Q: What does r2SCAN+rVV10 give for C6H12N2S2 in P21/c?
A: The elastic modulus c46 is -3.3 GPa.

Task: estimate the r2SCAN and r2SCAN+rVV10 result for AlCl₄Ga in Pnna.
Answer: static dielectric constant κ 16.5

Q: What does r2SCAN give for HfSiOxNy glass (Hf:Si = 72:28, O:N = 89:11) (remark: a learned potential made the glass)?
A: The dielectric constant κ (static) is 13.852.

Q: What does r2SCAN+rVV10 give for SnSe2 on antimonene (remark: unreliable, as it has next to no gap)?
A: The binding energy Eb is 12.83 meV/Å², the interfacial distance is 3.601 Å and the interfacial dipole step ΔV is 0.504 eV.

Q: What does SevenNet-l3i5 (machine-learned potential) give for Ca₃O₁₂Sr in C2?
A: The volume per atom is 13.5 Å³ per atom.

Task: estimate the rVV10 result for EuLiPSe₄ in Ama2 (remark: in its own antiferromagnetic order).
Answer: magnetic moment per atom 0.00 μ_B/atom

Task: estimate the r2SCAN result for CoHfPtRh in Pmmm.
Answer: mean imaginary dielectric constant ε₂ due to interband transitions at wavelengths of 800 to 2500 nm 19

Q: What does r2SCAN+U give for AsCu₃HgMnO₆ in C2 (remark: with spin-orbit coupling)?
A: The energy above the convex hull of competing phases is 122 meV/atom.

Q: What does r2SCAN+rVV10 give for Ba₂CsI₅ in P2₁/c?
A: The incompressibility is 17 GPa.

Task: estimate the r2SCAN+rVV10 result for a film of orthorhombic YGe (001) on rhombohedral Sb₂Te₂Se (0001).
Answer: closest atomic contact across the interface 2.71 Å and interface dipole barrier -0.951 eV

Q: What does r2SCAN give for O₄Ru in I4̄3m?
A: The incompressibility is 7 GPa.

Task: estimate the r2SCAN result for AlPt₄Zn₃ in C2/m (remark: doubtful).
Answer: density of states N(E) averaged over approximately EF ± 0.4 eV 0.184 states/eV per atom

Q: What does r2SCAN with HSE06 band edges give for the point defect Nb_Zr in GeO₈Zr₃ in I4̄2m (Wyckoff site 2a, x = 0, y = 0, z = 0)?
A: The zero-phonon transition energy for hole capture by the q = 0 defect is 3.39 eV, the reorganization energy for hole capture by the q = 0 defect is 0.77 eV, the mean energy of the phonons coupled to hole capture by a centre of charge 0 is 73 meV, the Huang–Rhys factor S (lower bound, hole capture, q = 0) is 10.6, the classical barrier for nonradiative hole capture in charge state 0 is 2.21 eV and the PL band maximum ħω_max for radiative capture of a VBM hole in charge state 0 is 2.61 eV.

Task: estimate the r2SCAN result for Li₅O₅Ta in C2/c.
Answer: volume per atom 10.3 Å³ per atom

Q: What does HISS give for a (001)-cut slab of BrSbSr₂ (slab thickness ca. 10 Å, Miller indices {100} in the underlying cubic lattice, Bi substitution at the outermost Sb positions)?
A: The electron affinity χ is 2.59 eV.

Task: estimate the r2SCAN result for SrAsH in P21/m.
Answer: directionally averaged hole effective mass (harmonic mean) 0.294 m_e